Calculated properties

rock-salt BaS in Fm-3m, (001)-plane biaxial strain: +2% by HSE06@PBE => computed direct gap Eg,dir 3.179 eV; vs measured: unstrained BaS (NaCl structure, Fm-3m): smallest direct gap = 3.94 eV (2 K, at X)
NiInO3 in Cmcm by r2SCAN+U => density 6.55 g/cm3, decomposition energy ΔEd (compound minus competing phases) 112 meV/atom, Fermi-level density of states 0.05 per eV per atom